Simulation summary

We ran r2SCAN+rVV10 on AgTa₂F₁₂ (space group P-1) and found that its shear modulus is 9.5 GPa, its Young's modulus is 24.7 GPa, its Poisson ratio (ν) is 0.31, its ρ is 5.54 g/cc, its bulk modulus under hydrostatic loading is 20.9 GPa and its A^U is 3.4.
We ran r²SCAN on lithium aluminum oxide (space group Pna2₁) and found that its shear modulus is 63 GPa and its Young's modulus is 156 GPa.
When Ca₅YAg₆ (space group Cmmm) is calculated with r²SCAN, the shear modulus is 18.9 GPa, the Young's modulus is 49.7 GPa, the Poisson ratio (ν) is 0.31, the ρ is 5.24 g/cc, the bulk modulus under hydrostatic loading is 44.1 GPa and the A^U is 0.07.
When Cu₂SnF₈ (space group C2/m) is calculated with r²SCAN, the shear modulus is 21.9 GPa, the Young's modulus is 58.6 GPa, the Poisson ratio (ν) is 0.33, the ρ is 4.83 g/cc, the bulk modulus under hydrostatic loading is 53.4 GPa and the A^U is 2.6.
When YPdAl (space group Pnma) is calculated with r²SCAN, the shear modulus is 32.2 GPa, the Young's modulus is 87.4 GPa, the Poisson ratio (ν) is 0.36, the ρ is 6.21 g/cc, the bulk modulus under hydrostatic loading is 103 GPa and the A^U is 0.90.
When HfZrSbP (space group P-3m1) is calculated with r²SCAN, the shear modulus is 73.9 GPa, the Young's modulus is 185 GPa, the Poisson ratio (ν) is 0.25, the ρ is 8.38 g/cc, the bulk modulus under hydrostatic loading is 124 GPa and the A^U is 0.75.
We ran r²SCAN on La₃Pt₈In (space group R3m) and found that its shear modulus is 48.8 GPa, its Young's modulus is 131 GPa, its Poisson ratio (ν) is 0.35, its ρ is 14.8 g/cc, its bulk modulus under hydrostatic loading is 143 GPa and its A^U is 0.22.
When Y₂AuZn (space group P4/mmm) is calculated with r²SCAN, the shear modulus is 40.0 GPa, the Young's modulus is 102 GPa, the Poisson ratio (ν) is 0.28, the ρ is 8.02 g/cc, the bulk modulus under hydrostatic loading is 78.0 GPa and the A^U is 0.12.
We ran r²SCAN on Sc₃Rh₄Cu (space group P4/mmm) and found that its shear modulus is 60 GPa and its Young's modulus is 161 GPa.
When Ca₆GaN₅ (space group P6₃/mcm) is calculated with r²SCAN, the shear modulus is 34.1 GPa, the Young's modulus is 89.3 GPa, the Poisson ratio (ν) is 0.31, the ρ is 3.04 g/cc, the bulk modulus under hydrostatic loading is 78.6 GPa and the A^U is 2.2.
We ran r²SCAN on CuCoS₂ (space group R-3m) and found that its shear modulus is 38.2 GPa, its Young's modulus is 103 GPa, its Poisson ratio (ν) is 0.34, its ρ is 4.82 g/cc, its bulk modulus under hydrostatic loading is 103 GPa and its A^U is 4.7.
We ran r²SCAN on Sr₇H₁₂Br₂ (space group P-6) and found that its shear modulus is 28.1 GPa, its Young's modulus is 68.0 GPa, its Poisson ratio (ν) is 0.21, its ρ is 3.73 g/cc, its bulk modulus under hydrostatic loading is 39.0 GPa and its A^U is 0.03.
We ran r²SCAN on TmV₆Sn₆ (space group P6/mmm) and found that its shear modulus is 87.8 GPa, its Young's modulus is 215 GPa, its Poisson ratio (ν) is 0.22, its ρ is 8.29 g/cc, its bulk modulus under hydrostatic loading is 130 GPa and its A^U is 0.05.
We ran r²SCAN on Ti₃Fe₂Ni (space group P4/mmm) and found that its shear modulus is 68.4 GPa, its Young's modulus is 177 GPa, its Poisson ratio (ν) is 0.30, its ρ is 6.54 g/cc, its bulk modulus under hydrostatic loading is 145 GPa and its A^U is 0.10.
When La2CuAsS5 (space group Cmc21) is calculated with r²SCAN, the shear modulus is 18.0 GPa, the Young's modulus is 49.5 GPa, the Poisson ratio (ν) is 0.38, the ρ is 4.79 g/cc, the bulk modulus under hydrostatic loading is 63.8 GPa and the A^U is 2.2.
We ran r²SCAN on Cu₈Ga₇TcO₁₆ (space group P1) and found that its shear modulus is 35 GPa and its Young's modulus is 94 GPa.
We ran r2SCAN+U on Na4NiO4 (space group P-1) and found that its shear modulus is 27 GPa and its Young's modulus is 71 GPa.
When Mg4Te3Se (space group P-4m2) is calculated with r2SCAN+rVV10, the shear modulus is 13.9 GPa, the Young's modulus is 37.5 GPa, the Poisson ratio (ν) is 0.35, the ρ is 3.70 g/cc, the bulk modulus under hydrostatic loading is 41.2 GPa and the A^U is 1.0.
When Mn₃Ta₂Se₈ (space group Pbam) is calculated with r²SCAN, the shear modulus is 19.0 GPa, the Young's modulus is 45.5 GPa, the Poisson ratio (ν) is 0.20, the ρ is 6.36 g/cc, the bulk modulus under hydrostatic loading is 21.2 GPa and the A^U is 2.0.
When Y₂AgSe (space group Cmcm) is calculated with r²SCAN, the shear modulus is 32.7 GPa, the Young's modulus is 85.8 GPa, the Poisson ratio (ν) is 0.31, the ρ is 6.17 g/cc, the bulk modulus under hydrostatic loading is 75.8 GPa and the A^U is 1.4.
We ran r2SCAN+rVV10 on Sc₂AsSe (space group P6₃/mmc) and found that its shear modulus is 61 GPa and its Young's modulus is 149 GPa.
When chloroform (space group Pnma) is calculated with r2SCAN+rVV10, the shear modulus is 5.6 GPa, the Young's modulus is 14.1 GPa, the Poisson ratio (ν) is 0.26, the ρ is 2.05 g/cc, the bulk modulus under hydrostatic loading is 9.7 GPa and the A^U is 0.29.
When CaCu₂Al₉ (space group I4₁/amd) is calculated with r²SCAN, the shear modulus is 30.5 GPa, the Young's modulus is 81.8 GPa, the Poisson ratio (ν) is 0.34, the ρ is 3.40 g/cc, the bulk modulus under hydrostatic loading is 84.3 GPa and the A^U is 0.18.
We ran r²SCAN on SrZnF₆ (space group P-1) and found that its shear modulus is 20.8 GPa, its Young's modulus is 51.9 GPa, its Poisson ratio (ν) is 0.25, its ρ is 4.24 g/cc, its bulk modulus under hydrostatic loading is 32.0 GPa and its A^U is 2.2.
When Zr₂PdPt₃Si₄ (space group P-4m2) is calculated with r²SCAN, the shear modulus is 39.6 GPa, the Young's modulus is 111 GPa, the Poisson ratio (ν) is 0.40, the ρ is 10.1 g/cc, the bulk modulus under hydrostatic loading is 188 GPa and the A^U is 0.33.
We ran r²SCAN on Mn₃Al₄Si₂ (space group C2) and found that its shear modulus is 85.1 GPa, its Young's modulus is 195 GPa, its Poisson ratio (ν) is 0.14, its ρ is 4.69 g/cc, its bulk modulus under hydrostatic loading is 90.4 GPa and its A^U is 0.48.
When Sc₃Ag₂In (space group P4/mmm) is calculated with r²SCAN, the shear modulus is 36.6 GPa, the Young's modulus is 95.9 GPa, the Poisson ratio (ν) is 0.31, the ρ is 6.20 g/cc, the bulk modulus under hydrostatic loading is 83.5 GPa and the A^U is 1.4.
When Y₇Sc (space group Fm-3m) is calculated with r²SCAN, the shear modulus is 24.3 GPa, the Young's modulus is 60.0 GPa, the Poisson ratio (ν) is 0.24, the ρ is 4.22 g/cc, the bulk modulus under hydrostatic loading is 38.1 GPa and the A^U is 1.3.
When Rb₇NaSi₈ (space group Pa-3) is calculated with r²SCAN, the shear modulus is 7.8 GPa, the Young's modulus is 20.2 GPa, the Poisson ratio (ν) is 0.29, the ρ is 2.51 g/cc, the bulk modulus under hydrostatic loading is 16.0 GPa and the A^U is 0.00.
When La4NS3 (space group Cmmm) is calculated with r²SCAN, the shear modulus is 49.3 GPa, the Young's modulus is 125 GPa, the Poisson ratio (ν) is 0.27, the ρ is 5.80 g/cc, the bulk modulus under hydrostatic loading is 90.2 GPa and the A^U is 1.0.
We ran r²SCAN on ScNiRhSi₃ (space group I4/mmm) and found that its shear modulus is 90.5 GPa, its Young's modulus is 229 GPa, its Poisson ratio (ν) is 0.26, its ρ is 5.42 g/cc, its bulk modulus under hydrostatic loading is 159 GPa and its A^U is 0.05.
When YTiCo (space group P4/nmm) is calculated with r²SCAN, the shear modulus is 18.9 GPa, the Young's modulus is 53.1 GPa, the Poisson ratio (ν) is 0.40, the ρ is 5.73 g/cc, the bulk modulus under hydrostatic loading is 91.2 GPa and the A^U is 1.7.